Simulation summary

With PBEsol, we obtain for HfRu<sub>5</sub>Si<sub>4</sub> (space group P4/mmm) a unit-cell volume (10 atoms) of 131.3 Å³.
With LDA, we obtain for Sc4MgAg (space group P4/mmm) (remark: doubtful: it relaxed to a cell whose proportions differ from the given one's by over 8%) a conventional cell volume of 127.0 Å³ and a number of formula units Z of 1.
With PET-OMat-S (machine-learned potential), we obtain for RuPtIr4Si6 (space group I-42m) (remark: doubtful: it relaxed to a cell whose proportions differ from the given one's by over 8%) a unit cell volume of 380.9 Å³ and a number of atoms in the cell of 24.
Calculations on CaGeP<sub>2</sub> (space group I-42d) with r²SCAN yield a cell volume of 369.0 Å³ and a number of atoms in the cell of 16.
Calculations on alpha-Sm2S3 (space group Pnma) with r²SCAN yield a unit cell volume of 458.2 Å³ and a number of formula units Z of 4.
With MACE-MPA-0 (machine-learned potential), we obtain for Ba<sub>2</sub>CoB<sub>2</sub>O<sub>6</sub> (space group R-3m) a cell volume V (hexagonal axes) of 435.7 Å³, a number of formula units Z of 3 and a volume per atom of 13.20 Å³.
With r²SCAN, we obtain for potassium chromium disulfide (KCrS<sub>2</sub>) (space group P-3m1) a volume of the unit cell of 82.27 Å³ and a number of atoms in the cell of 4.
Calculations on Zr<sub>4</sub>Al<sub>2</sub>S (space group C2/m) with r²SCAN yield a volume of the unit cell (14 atoms) of 280.4 Å³ and a volume per atom of 20.03 Å³.
Calculations on NaMg<sub>2</sub>TlBi<sub>2</sub> (space group P4mm) with r2SCAN+rVV10 yield a volume of the conventional unit cell (6 atoms) of 178.2 Å³.
Calculations on CuGa5 (space group Cmmm) with r²SCAN yield a volume of the unit cell (Z = 2) of 209.4 Å³.
Calculations on Ti3TaO (space group Pm-3m) with PBEsol yield a cell volume V (5 atoms) of 70.16 Å³.
Calculations on PbBi<sub>2</sub>MgO<sub>8</sub> (space group P-42<sub>1</sub>m) with r²SCAN yield a cell volume V (24 atoms) of 313.7 Å³.